Simulation summary

Formula  Space group  Theory  Result
In4GaPSb4  R3m, #160  HSE06  unit-cell volume (hexagonal axes, 30 atoms) 956.8 Å³
Mn6Ga2Al5Sn  P4/nmm, #129  r2SCAN  cell volume V 429.0 Å³; number of atoms in the cell 28
Sn5SiO4(PO4)2  P21, #4  r²SCAN+rVV10  volume of the conventional unit cell 599.2 Å³; number of formula units Z 2
VPt2Se6  C2/m, #12  r²SCAN+rVV10  unit cell volume (Z = 2) 377.4 Å³
BaSr2MgO  P4/mmm, #123  LDA  unit cell volume 145.4 Å³; number of formula units Z 1
FeNbF6  Fm-3m, #225  PET-OMat-S (machine-learned potential)  unit-cell volume 547.0 Å³; number of atoms in the cell 32; volume per atom 17.09 Å³
Pb2SSe  Imma, #74  PBE  volume of the unit cell 914.1 Å³; number of formula units Z 8; volume per atom 28.57 Å³
Ti3MoC3N  Amm2  GFN1-xTB (tight binding)  unit cell volume 155.5 Å³; number of formula units Z 2; volume per atom 9.718 Å³
GaSiSe  R-3m, #166  r²SCAN+D4  volume of the conventional unit cell (hexagonal axes, Z = 6) 417.8 Å³; volume per atom 23.21 Å³
Cd2Hg3SSeTe3  Cm, #8  HISS  unit-cell volume (20 atoms) 626.4 Å³
Ir3Cu4Al3  P2/m, #10  PBEsol  cell volume (10 atoms) 134.5 Å³; volume per atom 13.45 Å³
Al8P7As  R3m, #160  PET-OMAD-S (machine-learned potential)  unit cell volume (hexagonal axes) 996.1 Å³; number of formula units Z 3; volume per atom 20.75 Å³
ZnPb4SSe4  I4/m, #87  r2SCAN  unit-cell volume (20 atoms) 539.3 Å³
Pa2Mo2O11  Cmm2, #35  r2SCAN  volume of the conventional unit cell (30 atoms) 584.7 Å³
PbGeSTe  Cm, #8  r2SCAN  unit-cell volume (Z = 4) 451.2 Å³; volume per atom 28.20 Å³
VMn2Al5  I4/mmm, #139  PBEsol  unit cell volume (16 atoms) 217.6 Å³
PbMnCl6  Pmma, #51  rVV10  volume of the conventional unit cell 427.1 Å³; number of formula units Z 2; volume per atom 26.69 Å³
Ti2Mo2C3  C2/m, #12  LDA  volume of the unit cell 152.0 Å³; number of formula units Z 2; volume per atom 10.86 Å³
SrCaRu2Si2  P4mm  r2SCAN  unit cell volume (6 atoms) 128.8 Å³
CoCu5  P4/mmm  MACE-MPA-0 (machine-learned potential)  unit cell volume 71.12 Å³; number of atoms in the cell 6
Ru2PtNiAl4  P4mm, #99  PBEsol  unit cell volume 104.7 Å³; number of formula units Z 1; volume per atom 13.09 Å³
3C-silicon carbide  -  PBE  volume of the unit cell 85.08 Å³; number of atoms in the cell 8; volume per atom 10.63 Å³
Cs2KI3  P-3m1, #164  SevenNet-0 (machine-learned potential)  cell volume 328.9 Å³; number of formula units Z 1; volume per atom 54.82 Å³
Cs4Hg3Zn3Ge2Se12  C2/c, #15  r2SCAN  volume of the conventional unit cell 3006 Å³; number of atoms in the cell 96